Computed values

## CrRbCl₃ (P3₁21)
r²SCAN+U results
site magnetic moment (max.): 3.49 Bohr magnetons
saturation magnetic polarisation Js: 0.37 T
energy of the lowest non-ferromagnetic order relative to the ferromagnetic state: 65 meV per magnetic atom

## PdY₂Ge₆ (Amm2)
DFT (r2SCAN) results
density: 6.64 g/cm3
signed distance to the hull of all other phases (positive above): 85 meV per atom
cohesive energy Ec: 4.48 eV per atom
density of states at the Fermi level: 0.23 per eV per atom

## Li–O pair in the 4 nm Ga₂₁In₁₅N₃₆ layer
HSE06 multiphonon and radiative capture coefficients in Shockley-Read-Hall statistics results
decimal logarithm of the non-radiative Shockley–Read–Hall lifetime: -7.69 s

## CuCoMn2O6 (R3)
r²SCAN+U results
density: 5.66 g/cm3
density of states at the Fermi level: 0.35 per eV per atom

## CuHfGeAs (P4/nmm)
DFT (r2SCAN) results
atomic volume: 16.4 Å³ per atom

## YGaN₂ (Pmc2₁)
HSEsol results
computed minimum direct energy gap: 2.314 eV

## Ta (Im-3m), at p = 4.5 GPa
DFT-PBEsol results
electronic DOS in a window of about ±0.2 eV centered on the Fermi energy: 1.276 states/eV per atom
average band velocity magnitude at EF: 6.275 10⁵ m/s
Drude plasma energy ħω_p averaged over directions: 9.291 eV
⟨ρλ⟩ (orientational average): 4.055 10⁻¹⁶ Ω m²
experimental value: Ta (Im-3m) at ambient pressure: plasma energy 6.2 eV

## Ni₄MnP (P3m1)
DFT (r2SCAN) results
site magnetic moment (max.): 3.84 Bohr magnetons
saturation magnetic polarisation Js: 1.08 T
unsigned degree of spin polarisation at EF: 7 %
energy of the lowest non-ferromagnetic order relative to the ferromagnetic state: 13 meV per magnetic atom

## LaCdGe (P63mc)
DFT-PBEsol results
atomic volume: 24.7 Å³ per atom

## cubic perovskite TaKO₃, (001)-plane biaxial strain: +1.2%
DFT-PBEsol results
lowest Γ-point phonon frequency excluding acoustic modes (imaginary reported as negative): -116.9 1/cm

## V₂AgLiO₆ (R3)
r²SCAN+D4 results
density: 4.97 g/cm3

## Ba3H2I4 (P21/m)
r²SCAN+rVV10 results
atomic volume: 35.5 Å³ per atom